With MACE-MPA-0 (a learned potential that was trained on PBE), at its own relaxed structure and not DFT's, we obtain for A15 V3Ge a cell volume (Z = 2) of 105.1 Å³.
Calculations on Mg2SiGeAs4 in I-4 with SevenNet-0 (machine-learned potential) yield a unit-cell volume (16 atoms) of 396.8 Å³.
With GGA-PBEsol, we obtain for BaPdS3 in P6_3/mmc, #194 a unit cell volume (10 atoms) of 220.7 Å³ and a volume per atom of 22.07 Å³.
Calculations on pentatitanium trisilicide (Ti5Si3) in P6_3/mcm, #193 with SevenNet-l3i5 (machine-learned potential) yield a cell volume V (Z = 2) of 248.0 Å³.
Calculations on Y2Sb in I4/mmm with GGA-PBEsol yield a volume of the unit cell of 322.0 Å³ and a number of atoms in the cell of 12.
With AIREBO (force field), we obtain for carbon (C) in Fd-3m, #227 a conventional cell volume of 44.99 Å³ and a number of atoms in the cell of 8.
Calculations on GeSi2 in P-3m1, #164 with GFN1-xTB (tight binding) yield a unit-cell volume (6 atoms) of 136.7 Å³.
With HISS, we obtain for CdGa2SnAs4 in I-42m, #121 a unit cell volume (Z = 2) of 400.2 Å³ and a volume per atom of 25.01 Å³.
Calculations on Na2BaBeI6 in Cmc21 with r²SCAN yield a cell volume V of 1589 Å³ and a number of atoms in the cell of 40.
With GGA-PBEsol, we obtain for CaPdO3 in P6_322, #182 a unit-cell volume (10 atoms) of 133.5 Å³.
With LDA, we obtain for RuCo2NiAl2 in P3m1, #156 (remark: doubtful) a cell volume V of 67.81 Å³ and a number of atoms in the cell of 6.
Calculations on Th2Pt3Te in P4mm, #99 with r²SCAN yield a cell volume of 153.9 Å³, a number of formula units Z of 1 and a volume per atom of 25.65 Å³.
With SevenNet-0 (machine-learned potential), we obtain for Pb4Ti2ZrSnO12 in Fmm2, #42 a unit cell volume (Z = 4) of 1121 Å³ and a volume per atom of 14.02 Å³.
With r²SCAN, we obtain for SrCa3Au in P21/m a unit cell volume (Z = 2) of 388.8 Å³ and a volume per atom of 38.88 Å³.
With r2SCAN+rVV10, we obtain for KAmNb6Cl18 in R3 a unit cell volume (hexagonal axes) of 1904 Å³ and a number of formula units Z of 3.
With GGA-PBEsol, we obtain for Cu2InAlSe4 in Fmm2, #42 a cell volume of 725.0 Å³ and a number of formula units Z of 4.
With r2SCAN+rVV10, we obtain for C9H18N4O5 in P2_1, #4 a volume of the unit cell of 592.6 Å³ and a number of formula units Z of 2.
With rigid-ion Morse (force field), we obtain for rhombohedral BaTiO3 in R3m (remark: doubtful) a unit cell volume (hexagonal axes) of 192.4 Å³ and a number of formula units Z of 3.
Calculations on Ti2Ge in I4/mmm, #139 with GGA-PBEsol yield a unit cell volume of 92.99 Å³ and a number of atoms in the cell of 6.
With GGA-PBE, we obtain for ordered Sn0.5Ge0.5Te2 in Cmmm, #65 a volume of the conventional unit cell of 406.6 Å³ and a number of atoms in the cell of 12.
With r²SCAN, we obtain for pyrochlore cadmium pyrotantalate a unit cell volume (88 atoms) of 1122 Å³.
With r²SCAN, we obtain for Ba2Ru2Cu4As5 in I4/mmm, #139 a conventional cell volume (26 atoms) of 517.7 Å³.
With r²SCAN, we obtain for In2Al4N5Sb in P3m1, #156 a cell volume of 172.6 Å³, a number of formula units Z of 1 and a volume per atom of 14.38 Å³.
Calculations on Li2ZnGeTe4 in I-4, #82 with PET-OMat-S (machine-learned potential) yield a unit cell volume (Z = 2) of 491.2 Å³.
Calculations on AlB3As4 in Imm2, #44 with PBE+D3(BJ) yield a cell volume of 303.9 Å³ and a number of atoms in the cell of 16.
Calculations on zinc metagermanate (ZnGeO3) in Amm2, #38 with rigid-ion Morse (force field) yield a unit cell volume (Z = 2) of 139.8 Å³.
Calculations on Sc2Pd8As in P4/mmm, #123 with r²SCAN yield a unit cell volume (11 atoms) of 174.6 Å³.
With GGA-PBEsol, we obtain for V3WO8 in P2/m a unit cell volume (Z = 1) of 121.2 Å³ and a volume per atom of 10.10 Å³.
Calculations on ordered Ge0.25Si0.75O2 in P312, #149 with PET-OMAD-S+D3(BJ) (machine-learned potential) yield a volume of the unit cell of 380.4 Å³ and a number of atoms in the cell of 24.
Calculations on AgAlSi2As2P2 in P-4, #81 with r²SCAN yield a volume of the conventional unit cell (16 atoms) of 333.3 Å³.
With SevenNet-0 (machine-learned potential), we obtain for La3AsS2 in Immm, #71 a unit cell volume of 319.9 Å³, a number of atoms in the cell of 12 and a volume per atom of 26.66 Å³.
With r²SCAN, we obtain for zuktamrurite (iron diphosphide) a unit-cell volume (6 atoms) of 75.42 Å³.